monoclinic AgSb₂Se₄ (C2/m, No. 12) was studied in r²SCAN+rVV10, where its theoretical band gap with spin-orbit coupling equals 0.00 eV. orthorhombic Sr-Co-Ir compound Sr₂CoIr₂ (Immm, No. 71) was studied in r2SCAN, where its theoretical band gap with spin-orbit coupling equals 0.00 eV. Within r2SCAN, Hf2Ti2Nb3 (R-3m) is found to have a theoretical band gap with spin-orbit coupling of 0.00 eV. Within HSE06, MgZrBi2 (P4/mmm) is found to have a theoretical band gap with spin-orbit coupling of 0.00 eV.